Calculations on C9H12O5 in P21 with r²SCAN+rVV10 yield a calculated minimum direct band gap of 5.27 eV.
With HSE06, we obtain for orthorhombic CuHfS<sub>2</sub>SeTl in Cmcm a calculated minimum direct band gap of 1.44 eV, a calculated E<sub>g</sub>^SOC of 1.22 eV and a calculated minimum direct band gap with spin-orbit coupling of 1.42 eV.
With HSE06, we obtain for triclinic C<sub>10</sub>H<sub>13</sub>CuN<sub>3</sub>O<sub>7</sub> in P-1 a calculated minimum direct band gap of 3.66 eV.
With r²SCAN+rVV10, we obtain for monoclinic Cs<sub>2</sub>PbS<sub>4</sub>Th in P2/m a calculated minimum direct band gap of 2.35 eV and a calculated E<sub>g</sub>^SOC of 1.96 eV.
With HSE06, we obtain for F6LiRb2Sc in Fm-3m a calculated minimum direct band gap of 9.39 eV.
With r²SCAN+rVV10, we obtain for monoclinic Br<sub>8</sub>KNpTl<sub>2</sub> in C2/m a calculated minimum direct band gap of 0.73 eV.
With r2SCAN, we obtain for monoclinic HfNNbOS<sub>2</sub> in P2<sub>1</sub> a calculated minimum direct band gap of 2.11 eV.
With HSE06, we obtain for hexagonal O<sub>3</sub>OsRb in P6<sub>3</sub>/mmc a calculated minimum direct band gap of 2.19 eV.
With HSE06, we obtain for rhombohedral Ba<sub>3</sub>O<sub>6</sub>RhY in R-3c a calculated minimum direct band gap of 3.93 eV and a calculated E<sub>g</sub>^SOC of 3.85 eV.
Calculations on La2PdRhO6 in C2/m with HSE06 yield a calculated minimum direct band gap of 1.81 eV.
Calculations on monoclinic Ag<sub>2</sub>CdGeSe<sub>2</sub>Te<sub>2</sub> in C2 with HSE06 yield a calculated minimum direct band gap of 0.97 eV.
With HSE06, we obtain for CaMnF6 in Fm-3m a calculated minimum direct band gap of 5.50 eV.